{"formula": "cubic Ba3Ir4Zn4", "sg": "I-43m", "xc": "DFT (r2SCAN)", "Drude plasma energy ħΩ_p [eV]": 0.66, "r.m.s. Fermi speed [×10⁵ m/s]": 3.14, "bulk resistivity × electron mean free path [×10⁻¹⁶ Ω m²]": 358}
{"formula": "Sr8Mg2Ag", "sg": "C2/m", "xc": "DFT (r2SCAN)", "Drude plasma energy ħΩ_p [eV]": 2.29, "r.m.s. Fermi speed [×10⁵ m/s]": 2.81, "bulk resistivity × electron mean free path [×10⁻¹⁶ Ω m²]": 29.1, "minimum plasma frequency [eV]": 2.26, "largest principal plasma frequency [eV]": 2.32, "figure of merit ρλ along the optimal transport axis [×10⁻¹⁶ Ω m²]": 28.0}
{"formula": "orthorhombic Mg2RuGa3", "sg": "Cmcm", "xc": "DFT (r2SCAN)", "Drude plasma energy ħΩ_p [eV]": 4.12, "r.m.s. Fermi speed [×10⁵ m/s]": 4.73, "bulk resistivity × electron mean free path [×10⁻¹⁶ Ω m²]": 15.6, "minimum plasma frequency [eV]": 3.59, "largest principal plasma frequency [eV]": 4.59, "figure of merit ρλ along the optimal transport axis [×10⁻¹⁶ Ω m²]": 12.1}
{"formula": "BiMnSe3", "sg": "P21/m", "xc": "r2SCAN+rVV10", "Drude plasma energy ħΩ_p [eV]": 1.60, "r.m.s. Fermi speed [×10⁵ m/s]": 2.65, "bulk resistivity × electron mean free path [×10⁻¹⁶ Ω m²]": 55.0, "minimum plasma frequency [eV]": 1.47, "largest principal plasma frequency [eV]": 1.80, "figure of merit ρλ along the optimal transport axis [×10⁻¹⁶ Ω m²]": 47.0}